First-principles data

SevenNet-l3i5 (machine-learned potential) run on trigonal Mg7CdS6Se2 (space group P3m1, trigonal) finished: softest optical mode frequency at q = 0 (negative if unstable) = 25.73 cm^-1
PET-OMAD-S (machine-learned potential) run on orthorhombic Ga2Pt4ZrMg (space group Amm2, orthorhombic), (001)-plane biaxial strain: +3% finished: ΔE vs. the undeformed cell = 16.56 meV/atom, avg. in-plane stress (+ = tension) = 5.607 GPa
PBEsol run on PdPt2Al6 (space group P-3m1) finished: density ρ = 7.12 g/cm³, electronic DOS g(EF) = 0.39 per eV per atom
r2SCAN run on tetragonal MoTiN (space group P4/nmm, tetragonal) finished: stiffness coefficient c11 = 455 GPa, stiffness coefficient c12 = 103 GPa, stiffness coefficient c13 = 188 GPa, stiffness coefficient c33 = 491 GPa, stiffness coefficient c44 = 112 GPa, stiffness coefficient c66 = 159 GPa
r2SCAN+rVV10 run on monoclinic HfAg2Ba2Se5 (space group C2/m, monoclinic) finished: mean on-site force constant Φii of Ag = 46 N/m, mean on-site force constant Φii of Ba = 76 N/m, mean on-site force constant Φii of Hf = 117 N/m, mean on-site force constant Φii of Se = 93 N/m
r2SCAN+rVV10 run on cubic CdTe (110)/cubic GaAs (110) (remark: this method missed its lab check) finished: ΔEv (CdTe relative to GaAs) = -0.38 eV, ΔEc (CdTe relative to GaAs) = -0.37 eV [measured: the interface of GaAs with CdTe: valence band offset 0.21 eV (in size, (110) face, crystalline CdTe on cleaved GaAs(110), photoemission), conduction band offset 0.25 eV (in size, average, CdTe(111) on GaAs(001), photoemission)]
HSE06 + spin-orbit coupling run on tetragonal HfBa2Se2S2 (space group I4/mmm, tetragonal), holes finished: maximum PF/τ at 300 K with a Seebeck coefficient of at least 100 μV/K in magnitude = 14 ×10¹⁰ W/(m K² s)
r2SCAN with HSE06 band edges run on tetragonal GaMg2CuSe4 (space group I-42m, tetragonal), Si incorporated on the Ga sublattice (remark: further charges may be stable) finished: no-phonon line energy for hole trapping by the defect in charge state -1 = 2.06 eV, relaxation energy for hole capture in charge state -1 = 1.02 eV, luminescence peak if a centre of charge -1 captures a hole radiatively = 1.04 eV, photoluminescence linewidth at 300 K for recombination of a valence-band hole with the defect in charge state -1 = 0.55 eV
r2SCAN+rVV10 run on amorphous In51Ge26Si23 oxide (remark: a learned potential made the glass; this method failed its lab check; its conductivities tend to be low) finished: harmonic Allen-Feldman heat conductivity at 300 K = 0.616 W/(m K), thermal diffusivity a (T = 300 K) = 0.276 mm²/s
PBEsol run on RuPt2Au (space group P4/mmm) finished: stiffness matrix element C13 = 205.0 GPa, stiffness matrix element C33 = 322.5 GPa, stiffness matrix element C44 = 77.32 GPa, direction-averaged Drude plasma frequency = 6.183 eV, ab-plane unscreened plasma frequency = 6.600 eV, c-axis Drude plasma frequency = 5.252 eV
PBEsol run on tetragonal Pd5PtAs (space group P4/mmm, tetragonal), (001)-plane biaxial strain: -0.75% finished: theoretical VBM–CBM gap = 0.0 eV
HSE06 run on cubic YLaMg4 (space group F-43m, cubic), (110)-plane biaxial strain: -1.5% finished: softest optical mode frequency at q = 0 (negative if unstable) = 67.30 cm^-1